{"formula": "MgZn₄S₅", "sg": "I4̄", "xc": "DFT-r2SCAN", "unit cell volume [Å³]": 403.2, "number of formula units Z": 2, "volume per atom [Å³]": 20.16}
{"formula": "K₂MgCl₂I₂", "sg": "I4/mmm", "xc": "optB88-vdW", "cell volume (Z = 2) [Å³]": 437.4, "volume per atom [Å³]": 31.24}
{"formula": "LiSbO₃ (lithium antimonate)", "sg": "R3c", "xc": "r²SCAN+rVV10", "volume of the unit cell (hexagonal axes) [Å³]": 304.2, "number of atoms in the cell": 30}
{"formula": "HfZrO", "sg": "P3m1", "xc": "BEEF-vdW", "cell volume [Å³]": 47.81, "number of formula units Z": 1, "volume per atom [Å³]": 15.94}
{"formula": "Sr₂As₂O₂S₃", "sg": "C2/m", "xc": "r²SCAN+rVV10", "volume of the unit cell [Å³]": 359.1, "number of formula units Z": 2}
{"formula": "BaIrF6", "sg": "R-3m", "xc": "SevenNet-0 (machine-learned potential)", "volume of the conventional unit cell (hexagonal axes, 24 atoms) [Å³]": 373.9}
{"formula": "BaNiGa₂", "sg": "P2₁/m", "xc": "DFT-PBEsol", "unit cell volume [Å³]": 169.3, "number of formula units Z": 2}
{"formula": "Sc₂Mg₂Cd₃Zn", "sg": "P4̄m2", "xc": "DFT-r2SCAN", "unit-cell volume [Å³]": 160.6, "number of formula units Z": 1, "volume per atom [Å³]": 20.08}
{"formula": "NbRh", "sg": "Pmma", "xc": "r²SCAN+rVV10", "unit cell volume (Z = 2) [Å³]": 62.36}
{"formula": "HfNbS₂Te₂", "sg": "P3m1", "xc": "rVV10", "unit-cell volume [Å³]": 151.4, "number of formula units Z": 1, "volume per atom [Å³]": 25.24}
{"formula": "InAlS₂Se", "sg": "Cmc2₁", "xc": "r²SCAN+D3(BJ)", "volume of the conventional unit cell [Å³]": 465.3, "number of formula units Z": 4}
{"formula": "Hg₂SeTe", "sg": "P3m1", "xc": "Stillinger-Weber (force field)", "conventional cell volume (4 atoms) [Å³]": 123.3}
{"formula": "HfZrCo2Ni2In2", "sg": "P-4m2", "xc": "BEEF-vdW", "remark": "doubtful", "unit cell volume [Å³]": 125.9, "number of formula units Z": 1}
{"formula": "In₂VO₅", "sg": "Pna2₁", "xc": "r²SCAN+U", "conventional cell volume (Z = 4) [Å³]": 374.7}
{"formula": "Y₂NiGe₄", "sg": "Amm2", "xc": "DFT-r2SCAN", "unit cell volume (Z = 2) [Å³]": 269.9}
{"formula": "ZrTi₃Si₃Ge", "sg": "Pm", "xc": "PET-OMAD-S (machine-learned potential)", "volume of the unit cell [Å³]": 124.0, "number of formula units Z": 1}
{"formula": "Pd₂AuCuSn₄", "sg": "P3̄m1", "xc": "PET-OMat-S (machine-learned potential)", "unit cell volume [Å³]": 168.3, "number of atoms in the cell": 8, "volume per atom [Å³]": 21.04}
{"formula": "CrOCl (chromium(III) oxychloride)", "sg": "Pmmn", "xc": "vdW-DF3-opt2", "volume of the unit cell (Z = 2) [Å³]": 93.54}
{"formula": "ScZnAlO₄", "sg": "R3m", "xc": "DFT-PBEsol", "unit cell volume (hexagonal axes) [Å³]": 226.6, "number of formula units Z": 3}
{"formula": "C16H8Br2N2O2", "sg": "P21/c", "xc": "rVV10", "volume of the conventional unit cell (Z = 2) [Å³]": 665.4}
{"formula": "YFe₃", "sg": "R3̄m", "xc": "SevenNet-0 (machine-learned potential)", "unit cell volume (hexagonal axes) [Å³]": 551.4, "number of formula units Z": 9}
{"formula": "BiMnAl2O6", "sg": "R3", "xc": "PBE+U", "volume of the unit cell (hexagonal axes, 30 atoms) [Å³]": 320.4}
{"formula": "CaMg₂P₂O₈", "sg": "P3̄", "xc": "DFT-HSE06", "cell volume V [Å³]": 175.2, "number of formula units Z": 1}
{"formula": "chalcostibite copper antimony disulfide", "sg": "Pnma", "xc": "vdW-DF3-opt2", "unit cell volume (Z = 4) [Å³]": 331.8, "volume per atom [Å³]": 20.74}